Calculated properties

Crystal	Symmetry	expt.	Method	Remark	Result
monoclinic Cl2I4Rb2Th	C2/m	-	r²SCAN+rVV10	-	hull distance 24 meV/atom; atomisation energy per atom 3.70 eV atom⁻¹; D$_{calc}$ 4.50 g cm⁻³; formation energy E$_{f}$ calculated with spin–orbit coupling (SOC) -1.868 eV atom⁻¹
CsCrMoF$_{6}$	C2/c	-	r²SCAN+U	-	hull distance 96 meV/atom; D$_{calc}$ 3.68 g cm⁻³
Ac$_{2}$Ti$_{2}$O$_{7}$	Cmc2$_{1}$	-	r²SCAN	-	hull distance 0.0 meV/atom; atomisation energy per atom 6.94 eV atom⁻¹; D$_{calc}$ 7.51 g cm⁻³; formation energy E$_{f}$ calculated with spin–orbit coupling (SOC) -3.635 eV atom⁻¹
TlPbLaBr$_{6}$	P$\bar{3}$1c	-	r²SCAN+rVV10	-	hull distance 80 meV/atom; atomisation energy per atom 3.59 eV atom⁻¹; D$_{calc}$ 4.92 g cm⁻³; formation energy E$_{f}$ calculated with spin–orbit coupling (SOC) -1.469 eV atom⁻¹
Ag$_{2}$PtBr$_{4}$	Cmce	-	r²SCAN+rVV10	-	hull distance 41 meV/atom; atomisation energy per atom 2.97 eV atom⁻¹; D$_{calc}$ 6.63 g cm⁻³; formation energy E$_{f}$ calculated with spin–orbit coupling (SOC) -0.332 eV atom⁻¹
Cs$_{2}$CaH$_{4}$	I4/mmm	-	r²SCAN	-	hull distance 0.0 meV/atom; atomisation energy per atom 2.28 eV atom⁻¹; D$_{calc}$ 3.15 g cm⁻³
C17H23Cl2N3O2Zn	P1	-	r²SCAN+rVV10	-	hull distance 170 meV/atom; atomisation energy per atom 4.60 eV atom⁻¹; D$_{calc}$ 1.60 g cm⁻³
BaMg$_{2}$H$_{6}$	P4/mmm	-	r²SCAN	-	hull distance 36 meV/atom; atomisation energy per atom 2.57 eV atom⁻¹; D$_{calc}$ 2.56 g cm⁻³
CaFeV(P$_{2}$O$_{7}$)$_{2}$	P1	-	r²SCAN+U	-	hull distance 18 meV/atom; D$_{calc}$ 3.12 g cm⁻³
TlAg2InCl6	R3	-	r²SCAN+rVV10	-	hull distance 36 meV/atom; atomisation energy per atom 3.00 eV atom⁻¹; D$_{calc}$ 4.80 g cm⁻³; formation energy E$_{f}$ calculated with spin–orbit coupling (SOC) -1.056 eV atom⁻¹
C$_{11}$H$_{11}$NO$_{6}$	P$\bar{1}$	-	r²SCAN+rVV10	-	hull distance 160 meV/atom; atomisation energy per atom 5.07 eV atom⁻¹; D$_{calc}$ 1.62 g cm⁻³
AgCuCrF$_{6}$	C2/c	-	r²SCAN+U	-	hull distance 34 meV/atom; D$_{calc}$ 4.56 g cm⁻³
SrHfO$_{3}$	Pnma	density 7.6 g/cm³ (orthorhombic perovskite), formation enthalpy -426.26 kcal/mol (298 K)	r²SCAN	-	hull distance 0.0 meV/atom; atomisation energy per atom 6.99 eV atom⁻¹; D$_{calc}$ 7.64 g cm⁻³; formation energy E$_{f}$ calculated with spin–orbit coupling (SOC) -3.650 eV atom⁻¹
Na$_{2}$TlUCl$_{6}$	R3	-	r²SCAN+U	-	hull distance 43 meV/atom; D$_{calc}$ 3.94 g cm⁻³
CeHo$_{3}$S$_{6}$	P2$_{1}$/m	-	r²SCAN	4f levels left out	hull distance 0.0 meV/atom; D$_{calc}$ 5.84 g cm⁻³; net magnetic moment excluding Ho 4f moments 1 μB per formula unit
AsP$_{2}$O$_{7}$	P1	-	r²SCAN	-	hull distance 3 meV/atom; atomisation energy per atom 4.86 eV atom⁻¹; D$_{calc}$ 3.30 g cm⁻³
FeSeS	P2$_{1}$/c	-	r²SCAN	-	hull distance 27 meV/atom; atomisation energy per atom 3.78 eV atom⁻¹; D$_{calc}$ 6.18 g cm⁻³
AgTiO(PO4)	Pna21	-	r²SCAN	-	hull distance 17 meV/atom; atomisation energy per atom 5.51 eV atom⁻¹; D$_{calc}$ 4.27 g cm⁻³
Na$_{2}$TlHoBr$_{6}$	R3	-	r²SCAN+rVV10	4f levels left out	hull distance 20 meV/atom; D$_{calc}$ 4.63 g cm⁻³; formation energy E$_{f}$ calculated with spin–orbit coupling (SOC) -1.726 eV atom⁻¹
LiLa$_{3}$SnS$_{7}$	P6$_{3}$	density 4.631 g/cm³ (hexagonal, calculated from X-ray cell)	r²SCAN	-	hull distance 0.0 meV/atom; atomisation energy per atom 5.03 eV atom⁻¹; D$_{calc}$ 4.51 g cm⁻³; formation energy E$_{f}$ calculated with spin–orbit coupling (SOC) -1.925 eV atom⁻¹
K4La3ScTe8	R-3m	-	r²SCAN+rVV10	-	hull distance 21 meV/atom; atomisation energy per atom 4.20 eV atom⁻¹; D$_{calc}$ 4.61 g cm⁻³; formation energy E$_{f}$ calculated with spin–orbit coupling (SOC) -1.653 eV atom⁻¹
LaCu2InO4	P-3m1	-	r²SCAN	-	hull distance 131 meV/atom; atomisation energy per atom 5.00 eV atom⁻¹; D$_{calc}$ 5.76 g cm⁻³
monoclinic Ac2Cs2S6U	C2/m	-	r²SCAN+rVV10	-	hull distance 59 meV/atom; atomisation energy per atom 5.12 eV atom⁻¹; D$_{calc}$ 4.87 g cm⁻³; formation energy E$_{f}$ calculated with spin–orbit coupling (SOC) -2.056 eV atom⁻¹
Cs$_{2}$NiFe(CN)$_{6}$	Fm$\bar{3}$m	-	r²SCAN	-	hull distance 12 meV/atom; atomisation energy per atom 5.52 eV atom⁻¹; D$_{calc}$ 3.35 g cm⁻³
Rb3Li2HgF9	P-3m1	-	r²SCAN	-	hull distance 23 meV/atom; atomisation energy per atom 3.33 eV atom⁻¹; D$_{calc}$ 4.67 g cm⁻³; formation energy E$_{f}$ calculated with spin–orbit coupling (SOC) -2.420 eV atom⁻¹
Y$_{2}$Ag$_{3}$ScTe$_{6}$	C2/m	-	r²SCAN+rVV10	-	hull distance 64 meV/atom; atomisation energy per atom 4.09 eV atom⁻¹; D$_{calc}$ 6.50 g cm⁻³; formation energy E$_{f}$ calculated with spin–orbit coupling (SOC) -0.959 eV atom⁻¹
NiWO(PO$_{4}$)$_{2}$	Pnma	-	r²SCAN+U	-	hull distance 59 meV/atom; D$_{calc}$ 4.32 g cm⁻³
CsY(SeO$_{4}$)$_{2}$	P$\bar{3}$	-	r²SCAN	-	hull distance 0.0 meV/atom; atomisation energy per atom 4.42 eV atom⁻¹; D$_{calc}$ 3.66 g cm⁻³
VWO$_{4}$	Cmmm	-	r²SCAN+U	-	hull distance 0.0 meV/atom; D$_{calc}$ 7.57 g cm⁻³
Ba$_{4}$SrAu$_{2}$O$_{8}$	I4/mmm	-	r²SCAN	-	hull distance 37 meV/atom; atomisation energy per atom 4.74 eV atom⁻¹; D$_{calc}$ 7.53 g cm⁻³; formation energy E$_{f}$ calculated with spin–orbit coupling (SOC) -2.116 eV atom⁻¹
ScNbSi2O8	I-4m2	-	r²SCAN	-	hull distance 44 meV/atom; atomisation energy per atom 6.69 eV atom⁻¹; D$_{calc}$ 4.29 g cm⁻³
CaCd3F8	Pm-3m	-	r²SCAN	-	hull distance 2 meV/atom; atomisation energy per atom 3.96 eV atom⁻¹; D$_{calc}$ 5.57 g cm⁻³